Compound  Symmetry  Case  Theory  Remark  Result  measured
AgP15  P-1  -  r²SCAN+rVV10  -  elastic constant (C24) 10.7 GPa; elastic constant (C25) -4.1 GPa; elastic constant (C26) 43.3 GPa; elastic constant (C34) -1.2 GPa; elastic constant (C35) -1.4 GPa; elastic constant (C36) 3.7 GPa  -
Zn3AgLa2Ge4  P-4m2, #115  -  r2SCAN  metallic, and in good metals electrons carry most of the heat  bulk over shear modulus 2.06; longitudinal sound speed 4.34 km/s; transverse sound speed 2.36 km/s; mean sound speed 2.63 km/s; Debye temperature 288 K; minimum lattice thermal conductivity 0.68 W/(m K)  -
spinel Rh4FeCuS8  F-43m, #216  -  r2SCAN  -  bulk over shear modulus 2.34; longitudinal sound speed 5.73 km/s; transverse sound speed 2.99 km/s; mean sound speed 3.35 km/s; Debye temperature 387 K; minimum lattice thermal conductivity 0.98 W/(m K)  -
Ag2PbTe3  Immm  -  r²SCAN+rVV10  -  bulk modulus 58 GPa  -
Ag2CdSiSSe3  Cm  +2% biaxial strain in the (001) plane  r2SCAN  -  volume 25.1 Å³/atom  -
Hg6S3SeTe2  C2/m, #12  keeping the Pb6S3SeTe2 lattice  LDA  doubtful: a control may not isolate what it is meant to, or may not be quite as described  density of states within about 0.4 eV of the Fermi level 0.326 states/eV per atom  -
Ni12Mg11CuO24  Cm, #8  -  r²SCAN+U  -  shear modulus 111 GPa; Young's modulus 278 GPa  -
BaSr2RhO5  Immm  -  r2SCAN  -  shear modulus 61 GPa; Young's modulus 156 GPa  -
chalcopyrite SnCdSb2  -  (110) face, d_slab = 4.6 Å  r2SCAN  -  surface energy 0.39 J/m2  -
Cs2AgMnS4  Fddd  -  r²SCAN+rVV10  -  mean electron mass 2.10 m_e  -
RhNiCsBr6  P312, #149  -  r²SCAN+U+rVV10  -  hole mass (in the ab plane) 18 m_e; hole mass (along c) 14 m_e  -
FeCu4BiPbS6  Pmc21, #26  -  r2SCAN  -  energy above hull 6 meV/atom; cohesive energy 3.74 eV/atom; density 6.09 g/cm³; formation energy with spin-orbit coupling -0.385 eV/atom  density = 6.04 g/cm³ (miharaite, calculated from X-ray cell)
PbMn2SnO8  Cmmm  at 300 K  r²SCAN+U  -  median free path (heat carriers) 40 nm; median speed (heat carriers) 3.4 km/s; median lifetime (heat carriers) 13 ps  -
ScY2N3  P-3m1, #164  -  r²SCAN + SOC  The undoped crystal's own electrons and holes change the coefficient by 10 μV/K or more up to 10¹⁹ per cm³ at 600 K and up to 10¹⁹ at 900 K, and the second set's often at heavier doping and lower temperature too. Those values, of which some even have their sign reversed, hang on the gap, and on giving electrons and holes the same relaxation time. r2SCAN usually makes a gap too narrow. HSE06 gives these bands a gap of 0.98 eV  undoped Seebeck coefficient (300 K) -367 μV/K; undoped Seebeck coefficient (600 K) -198 μV/K; undoped Seebeck coefficient (900 K) -138 μV/K  -
C5H12Cl2N4OZn  P-1, #2  under an applied pressure of 6 GPa  rVV10  -  mean electron mass 2.11 m_e  -
Ga6PtRuBa2  R-3m, #166  -  r2SCAN  -  shear modulus 38.1 GPa; Young's modulus 98.4 GPa; Poisson ratio 0.29; density 7.37 g/cm³; hydrostatic bulk modulus 78.4 GPa; universal anisotropy index 1.3  -